First-principles data

Nb10PtAu in No. 2 by r²SCAN -> unit cell volume 212.6 Å³, number of atoms in the cell 12, volume per atom 17.72 Å³
Ba4Sn11RuO16 in No. 1 by r²SCAN -> unit cell volume 624.3 Å³, number of atoms in the cell 32
CsLaIn4I8 in I-4 by r2SCAN+rVV10 -> unit cell volume 1123 Å³, number of formula units Z 2, volume per atom 40.12 Å³
SiO2 in No. 179 by BKS (force field) -> unit cell volume 326.7 Å³, number of atoms in the cell 18
RuB in No. 187 by GGA-PBEsol -> unit cell volume 19.84 Å³, number of atoms in the cell 2
Ba2SbTaS6 in R-3 by PET-OMat-S (machine-learned potential) -> unit cell volume (hexagonal axes) 775.4 Å³, number of formula units Z 3
W4Rh in No. 139 by rev-vdW-DF2 -> unit cell volume (Z = 2) 155.5 Å³
Li2Al2SeSCl4 in P-1 by r2SCAN+rVV10 -> unit cell volume 433.6 Å³, number of atoms in the cell 20
K2CaGeO4 in No. 82 by BEEF-vdW -> unit cell volume 296.4 Å³, number of atoms in the cell 16
CoPtCu2 in No. 99 by MACE-MPA-0 (machine-learned potential) -> unit cell volume 51.35 Å³, number of atoms in the cell 4
AuVF7 in No. 12 by r2SCAN+U -> unit cell volume 242.6 Å³, number of atoms in the cell 18
TiNbGe2 in No. 65 by PET-OMAD-S (machine-learned potential) -> unit cell volume 129.0 Å³, number of atoms in the cell 8
PtAu5 in No. 65 by rMS-RPBEl -> unit cell volume 200.7 Å³, number of formula units Z 2
Y2Sc2ZrP3 in No. 11 by r2SCAN+rVV10 -> unit cell volume (32 atoms) 668.5 Å³, volume per atom 20.89 Å³
TaPbS2 in No. 194 by r²SCAN -> unit cell volume 175.6 Å³, number of atoms in the cell 8, volume per atom 21.94 Å³
LiLa2CuO4 in No. 123 by r²SCAN -> unit cell volume 114.0 Å³, number of atoms in the cell 8
MgZnSe2 in No. 166 by AM05 -> unit cell volume (hexagonal axes) 232.1 Å³, number of formula units Z 3, volume per atom 19.34 Å³
CsTlO2 in C2/m by r²SCAN -> unit cell volume 147.3 Å³, number of formula units Z 2
mitrofanovite Pt3Te4 in R-3m by PBE+D3(BJ) -> unit cell volume (hexagonal axes) 483.0 Å³, number of formula units Z 3
Ca2CdZnO2S2 in P3m1 by DFT-LDA -> unit cell volume 139.6 Å³, number of formula units Z 1
NaTi2Se3 in No. 194 by r²SCAN -> unit cell volume 248.6 Å³, number of atoms in the cell 12, volume per atom 20.72 Å³
FeVO3(OH) in No. 14 by r2SCAN+U -> unit cell volume 271.9 Å³, number of formula units Z 4
Fe in No. 225 by GGA-PBEsol (remark: doubtful) -> unit cell volume (4 atoms) 39.37 Å³
NaInClI in P4/mmm by GGA-PBE -> unit cell volume 143.2 Å³, number of formula units Z 1, volume per atom 35.79 Å³
Ag6SbPS6 in R3 by PET-OMAD-S (machine-learned potential) -> unit cell volume (hexagonal axes) 870.7 Å³, number of atoms in the cell 42
Tb2NiZnGe2H4 in No. 187 by r²SCAN -> unit cell volume (Z = 1) 121.5 Å³
SnF3 in No. 221 by GGA-PBE -> unit cell volume 80.84 Å³, number of atoms in the cell 4
Co2Pt2NiAl in No. 99 by OFR2 -> unit cell volume (6 atoms) 74.47 Å³
MgAuP in No. 216 by r²SCAN -> unit cell volume (12 atoms) 225.0 Å³
Na2SrMnV2O8 in No. 14 by r²SCAN -> unit cell volume 728.6 Å³, number of atoms in the cell 56, volume per atom 13.01 Å³
Zr2AsS in No. 160 by r²SCAN -> unit cell volume (hexagonal axes) 231.1 Å³, number of formula units Z 3, volume per atom 19.26 Å³
Cu7In in No. 225 by r²SCAN -> unit cell volume 405.8 Å³, number of formula units Z 4